{"formula": "tetragonal La₄Si₂O₇Se₃", "sg": "I4₁/amd", "case": "phosphorus substituting for silicon (P_{Si}), in the growth regime where the defect forms most readily", "xc": "r²SCAN with HSE06 band edges", "formation energy with Fermi level in mid gap [eV]": 0.98}
{"formula": "rhombohedral CaBi₂FeO₆ (calcium bismuth iron oxide)", "sg": "R3", "xc": "hybrid DFT (HSE06)", "electronic permittivity": 6.52, "refractive index": 2.55, "birefringence": 0.185, "reflectance below the gap": 0.191, "electronic polarisability [Å³ per formula unit]": 21.6}
{"formula": "monoclinic Cr₄Sb₂O₉", "sg": "C2/c", "xc": "r²SCAN+U", "volume [Å³ per atom]": 11.8}
{"formula": "tetragonal Zr₃Co₂Cu intermetallic", "sg": "P4/mmm", "case": "+0.5% isotropic strain within the (001) plane", "xc": "EAM (force field)", "energy relative to the unstrained cell [meV/atom]": 0.242, "mean in-plane stress, positive in tension [GPa]": 0.463}
{"formula": "Ga4NP3", "sg": "Pmm2", "xc": "DFT-PBEsol", "lowest optical phonon at the zone centre (negative if imaginary) [cm⁻¹]": 89.03}
{"formula": "tetragonal DyMn₁₂ intermetallic", "sg": "I4̄m2", "xc": "DFT (r2SCAN)", "plasma frequency [eV]": 1.22, "rms Fermi velocity [×10⁵ m/s]": 1.72, "resistivity times mean free path [×10⁻¹⁶ Ω m²]": 60.8, "lowest plasma frequency [eV]": 0.81, "highest plasma frequency [eV]": 1.79, "resistivity times mean free path along best axis [×10⁻¹⁶ Ω m²]": 28.9}
{"formula": "monoclinic Cd₂SrWO₆ (cadmium strontium tungsten oxide)", "sg": "C2/m", "xc": "DFT (r2SCAN)", "mean electronic relative permittivity": 4.852, "long-wavelength refractive index (mean over directions)": 2.203}
{"formula": "monoclinic La₈AgZn₂ intermetallic", "sg": "C2/m", "xc": "DFT (r2SCAN)", "interband ε2 (0.5 eV)": 98, "interband ε2 (0.75 eV)": 65, "interband ε2 (1 eV)": 51, "interband ε2 (1.25 eV)": 41, "interband ε2 (1.5 eV)": 35, "interband ε2 (2 eV)": 23}
{"formula": "LiNbO3-type PbNiO₃", "xc": "r²SCAN+U", "electron mass (in the ab plane) [m_e]": 0.27, "electron mass (along c) [m_e]": 0.28}
{"formula": "orthorhombic Ca₃RhPd₂ intermetallic", "sg": "Cmmm", "xc": "DFT (r2SCAN)", "states at the Fermi level per eV per atom of its element (Ca 3d)": 0.24, "states at the Fermi level per eV per atom of its element (Rh 4d)": 0.33, "states at the Fermi level per eV per atom of its element (Pd 4d)": 0.14}
{"formula": "C18H16FNO2S2", "sg": "P-1", "xc": "r²SCAN+rVV10", "mean Bader charge (C) [e]": 0.05, "mean Bader charge (H) [e]": 0.07, "mean Bader charge (O) [e]": -1.38, "mean Bader charge (N) [e]": -1.28, "mean Bader charge (S) [e]": 1.41, "mean Bader charge (F) [e]": -0.70}
{"formula": "GaN(101̄0) contacted by Sc₃FeC₄", "xc": "DFT (r2SCAN)", "interface energy [J/m²]": 0.72}
{"formula": "P-3m1 NiTe2(0001) on Im-3m W(111)", "xc": "r²SCAN+rVV10", "work of separation [J/m²]": 2.39, "shortest distance across [Å]": 2.63, "contact potential [eV]": 0.431}
{"formula": "rhombohedral K₇PbBi₂B₁₅O₃₀", "sg": "R32", "xc": "DFT (r2SCAN)", "electron density of states mass [m_e]": 7.2, "effective density of conduction states at 300 K [per cm³]": 4.9e+20, "distance to the next conduction band [eV]": 0.10, "hole mass [m_e]": 1.5, "hole density of states mass [m_e]": 1.4, "effective density of valence states at 300 K [per cm³]": 4.1e+19}
{"formula": "orthorhombic NbRu₃Al₂ intermetallic", "sg": "Cmmm", "xc": "r²SCAN+SOC", "volume [Å³ per atom]": 14.1}
{"formula": "orthorhombic CaMg₂Ga intermetallic", "sg": "Cmcm", "xc": "DFT (r2SCAN)", "permittivity at 633 nm (ε1)": -13, "permittivity at 633 nm (ε2)": 28}
{"formula": "triclinic Ru₃Al₂Si₃ (ruthenium aluminum silicide)", "sg": "P1̄", "case": "boron substituting for silicon (B_{Si}), 2i, frac. coords. 0.27 0.03 0.52, growth conditions minimizing the defect's E_form", "xc": "r²SCAN with HSE06 band edges", "formation energy with Fermi level at valence band top (charge 0) [eV]": 0.63, "formation energy with Fermi level at valence band top (charge -1) [eV]": 0.64}
{"formula": "tetragonal Cs₂LiAlAs₂ (cesium lithium aluminum arsenide)", "sg": "P4̄m2", "case": "(001)-oriented surface", "xc": "r²SCAN+rVV10", "surface ionization energy [eV]": 1.15}
{"formula": "cubic Sr₃AsBr₃", "sg": "Pm3̄m", "xc": "PET-OMAD-S+D3(BJ) (machine-learned potential)", "lowest optical phonon at the zone centre (negative if imaginary) [cm⁻¹]": 25.59}
{"formula": "tetragonal SnHg₄Se₅ (tin mercury selenide)", "sg": "I4̄", "xc": "DFT (r2SCAN)", "formation energy [eV per atom]": -0.22}
{"formula": "Y2Au2Si3", "sg": "Cmcm", "xc": "DFT (r2SCAN)", "bulk modulus [GPa]": 115}
{"formula": "monoclinic Rb₃CeNp₂S₆ (rubidium cerium neptunium sulfide)", "sg": "C2/m", "xc": "r²SCAN+rVV10", "magnetisation [T]": 0.30}
{"formula": "orthorhombic ZrMoSi (zirconium molybdenum silicide)", "sg": "Pnma", "xc": "r²SCAN, from the optical spectrum", "plasma energy of the free electrons [eV]": 3.03}
{"formula": "SrCa3O4", "sg": "P-43m", "xc": "DFT-PBEsol", "transverse speed of sound in a polycrystal [km/s]": 2.413, "elastic Debye temperature [K]": 308.4}